formula & space group & system & theory & remark & result \\
\hline
Ba1 F5 I1 Sn2 & Pmma & - & r²SCAN & - & electron mass within layers 0.40 m_e; electron density of states mass 0.55 m_e; effective density of conduction states at 300 K 1e+19 per cm³; distance to the next conduction band 0.24 eV; hole mass 1.0 m_e; hole mass within layers 0.68 m_e \\
Ge3 Si1 & Pmma & (010)-plane biaxial strain: -3% & GGA-PBEsol & - & lowest optical phonon at the zone centre (negative if imaginary) 62.11 cm⁻¹ \\
B2 Fe1 O6 Pb1 & R$\bar{3}$ & - & r2SCAN+U & - & bulk modulus 135 GPa \\
As1 Ba6 N1 Sb2 & P2$_{1}$/c & - & r2SCAN+rVV10 & - & nearest neighbours (Ba–N) 2.78 Å; nearest neighbours (Ba–As) 3.17 Å; nearest neighbours (Ba–Sb) 3.48 Å \\
ThCl4 & I41/amd & Nb on Th's site & r2SCAN+rVV10 with HSE06 band edges & further charges may be stable & zero phonon line (hole capture at charge -1) 2.91 eV; relaxation energy (hole capture at charge -1) 0.67 eV; mean phonon energy (hole capture at charge -1) 31 meV; lower bound on the Huang Rhys factor (hole capture at charge -1) 21.6; classical barrier to nonradiative capture (hole capture at charge -1) 1.87 eV; emission peak if radiative (hole capture at charge -1) 2.24 eV \\
Ag1 Ga2 Y1 & Cmcm & - & r²SCAN & - & wavelength (dip in reflectance) 410 nm; reflectance (dip in reflectance) 49 % \\
Mg3TeO6 & R3 & Cl on O's site, site 9b at 0.05 0.37 0.28 & r2SCAN with HSE06 band edges & - & transition level above valence band (+1/0) 4.02 eV; transition level below conduction band (+1/0) 1.01 eV; transition level above valence band (0/-1) 4.24 eV; transition level below conduction band (0/-1) 0.79 eV \\
Al1 As1 H1 Na1 & P6$_{3}$mc & under an applied pressure of 9 GPa & GGA-PBEsol & without LO-TO splitting & top optical phonon 1738 cm⁻¹ \\
Al1 Pt1 Si1(100) surface & F$\bar{4}$3m & Pt termination above AlSi & r²SCAN & - & work function 4.50 eV \\
Mg5Si2O8F2 & P21/c & - & r²SCAN & - & energy of formation -3.22 eV per atom \\
Ag2 Cd1 Ge1 Te4 & I$\bar{4}$ & - & r2SCAN+rVV10 & - & volume 31.7 Å³ per atom \\
Co3 Ga4 Mn1 & P4/mmm & - & BEEF-vdW & - & net moment 0.31 μB per atom \\
Br6 Hf1 K1 Na1 & P$\bar{3}$1c & - & r2SCAN+rVV10 shifted to the HSE06 gap & - & onset of direct absorption at 1 per μm 4.67 eV; calculated onset above band gap 0.03 eV; onset of direct absorption at 10 per μm 4.71 eV; direct absorption at 589 nm 0.00 per μm; efficiency of an ideal solar cell 0.5 μm thick by direct absorption 0.0 % \\
Bi3 Ca6 O1 & Cmc2$_{1}$ & - & r2SCAN+rVV10 & - & mean Bader charge (Ca) 1.38 e; mean Bader charge (Bi) -2.24 e; mean Bader charge (O) -1.59 e \\
amorphous As33Sb12Te55 & - & - & r2SCAN+rVV10 & a learned potential made the glass & density 5.554 g/cm³; Young's modulus 20.7 GPa; mean coordination 2.56; mean bond length 2.716 Å; formation energy 0.0854 eV/atom \\
Mo2 Ti2 V1 & R$\bar{3}$m & - & r²SCAN & - & density 7.30 g/cm³; energy above competing phases 41 meV/atom; cohesive energy 5.13 eV/atom; states at Fermi level 1.10 per eV per atom \\